Compound, Symmetry, Case, Theory, Remark, Electron effective mass [m_e], expt.
beta-carborundum, -, uniaxial strain ε = -1% along [110], DFT-r2SCAN, -, 0.29, "unstrained SiC (zincblende, F-43m): electron mass = 0.31 m_e"
Mg2ZnAs2, P3m1, -, DFT-r2SCAN, -, 0.23, -
CdI2-type ZnH2O2, -, -, PBEsol+D3(BJ), -, 0.36, -
delafossite silver indium oxide, -, -, DFT (LDA), doubtful: the gap is so narrow that the bands may be inverted, 0.31, -
zinc-blende boron nitride, -, "+2.4% [110] uniaxial strain, lateral dimensions fixed", WC, -, 0.38, -
sodium indate, R-3m, uniaxial strain ε = +1% along [0001], DFT-PBEsol, -, 0.27, -
B2SeS, R-3m, -, DFT-r2SCAN, -, 0.46, -
Mg2CdZnO4, P4mm, -, DFT-PBE, -, 0.24, -
Ga2AlP3, I-4m2, -, RPBE, -, 0.14, -
barium tritelluride, P-42_1m, -, DFT-PBEsol, "doubtful: the cells may differ in a second way, such as a distortion that only some of them made, so their differences needn't come from the stated change", 0.16, -
PtS, P42/mmc, -, DFT-r2SCAN, -, 0.98, -
BeHgS2, P3m1, -, DFT-PBEsol, -, 0.14, -
octalithium silicate, Cm, -, DFT-r2SCAN, -, 0.64, -
Ca2ThP2Br2, R-3m, -, HSE06 with spin-orbit coupling where it matters, -, 0.66, -
akimotoite (magnesium metasilicate), R-3, external pressure of 6 GPa, BLYP, -, 0.41, -
AuAlS2, R-3m, -, r2SCAN+rVV10, -, 0.32, -
HfSiC2, R3m, -1% uniaxial strain along [0001], DFT-r2SCAN, doubtful, 0.48, -
c-boron monoarsenide, -, +3% equibiaxial strain in (001), DFT-PBEsol, -, 0.30, -
BeZnS2, P-4m2, "+1% [100] uniaxial strain, lateral dimensions fixed", DFT-PBE, doubtful, 0.38, -
lead hafnium oxide, Pbam, -, DFT-r2SCAN, -, 0.37, -